Calculated properties

When Ca3MgSn (No. 63) is calculated with r2SCAN meta-GGA, the reflectance at 450 nm is 54 %, the reflectance at 550 nm is 57 %, the reflectance at 633 nm is 55 % and the reflectance at 650 nm is 55 %. When IrPt (P4/nmm) is calculated with r2SCAN meta-GGA, the reflectance at 450 nm is 74 %, the reflectance at 550 nm is 76 %, the reflectance at 633 nm is 78 % and the reflectance at 650 nm is 79 %. We ran r2SCAN meta-GGA on VFeCoSi (F-43m) and found that its reflectance at 450 nm is 63 %, its reflectance at 550 nm is 63 %, its reflectance at 633 nm is 58 % and its reflectance at 650 nm is 57 %. We ran r2SCAN meta-GGA on Ag5Ga6Mg (No. 12) and found that its reflectance at 450 nm is 83 %, its reflectance at 550 nm is 82 %, its reflectance at 633 nm is 83 % and its reflectance at 650 nm is 83 %. We ran r2SCAN meta-GGA on Au8PdY2 (No. 71) and found that its reflectance at 450 nm is 50 %, its reflectance at 550 nm is 54 %, its reflectance at 633 nm is 53 % and its reflectance at 650 nm is 53 %. When LaRuGa (C2/m) is calculated with r2SCAN meta-GGA, the reflectance at 450 nm is 47 %, the reflectance at 550 nm is 49 %, the reflectance at 633 nm is 49 % and the reflectance at 650 nm is 49 %. When CaAg3In2 (C2/m) is calculated with r2SCAN meta-GGA, the reflectance at 450 nm is 63 %, the reflectance at 550 nm is 67 %, the reflectance at 633 nm is 67 % and the reflectance at 650 nm is 68 %. We ran r2SCAN meta-GGA on Au2BaIn (No. 194) and found that its reflectance at 450 nm is 42 %, its reflectance at 550 nm is 56 %, its reflectance at 633 nm is 59 % and its reflectance at 650 nm is 60 %. When Ga5Y2 (No. 12) is calculated with r2SCAN meta-GGA, the reflectance at 450 nm is 55 %, the reflectance at 550 nm is 52 %, the reflectance at 633 nm is 52 % and the reflectance at 650 nm is 53 %. We ran r2SCAN meta-GGA on B5MgNi12 (No. 71) and found that its reflectance at 450 nm is 56 %, its reflectance at 550 nm is 58 %, its reflectance at 633 nm is 60 % and its reflectance at 650 nm is 61 %. We ran r2SCAN meta-GGA on HfIr2LaZn (No. 119) and found that its reflectance at 450 nm is 50 %, its reflectance at 550 nm is 52 %, its reflectance at 633 nm is 52 % and its reflectance at 650 nm is 51 %. We ran r2SCAN meta-GGA on Ba2Ga3GeZn4 (No. 115) and found that its reflectance at 450 nm is 53 %, its reflectance at 550 nm is 51 %, its reflectance at 633 nm is 52 % and its reflectance at 650 nm is 52 %.